Simulation summary

[DFT (r2SCAN)] cubic HfZr₃N (#221): K0 = 143 GPa
[DFT (r2SCAN)] orthorhombic TaPt₃ (#59), 300 K: cubic anharmonic force as a percentage of the harmonic force at classical thermal displacements = 16, percent of heat-carrying phonon scattering due to four-phonon processes = 12, coherences' conductivity κC as a percentage of total lattice thermal conductivity = 3
[DFT (r2SCAN)] tetragonal MgAl₂GeN₄ (#121): magnitude of e²qQ/h at the Al site = 2.87 MHz, highest nuclear quadrupole resonance frequency of aluminum = 0.861 MHz, Vzz(Ge) = -3.10 ×10²¹ V/m², asymmetry parameter of the electric field gradient at Ge = 0.00, magnitude of e²qQ/h at the Ge site = 14.7 MHz, highest nuclear quadrupole resonance frequency of germanium = 2.45 MHz
[DFT (r2SCAN)] hexagonal Nb₃S₄ (#176): formation energy = -1.32 eV/atom
[DFT-PBEsol] cubic ScPtCuSn (#216): K0 = 140 GPa
[DFT (r2SCAN)] B2 YCd (#221): density of electronic states at εF = 0.82 per eV per atom
[r²SCAN with HSE06 band edges] tetragonal CaAg₂O₄ (#88), nickel substituting for calcium: number of unpaired electrons in the +2 charge state = 0.00, number of unpaired electrons in the +1 charge state = 1, number of unpaired electrons in the 0 charge state = 2
[DFT (r2SCAN)] SrLa2SnN4 (Cmcm): me* = 0.33 mₑ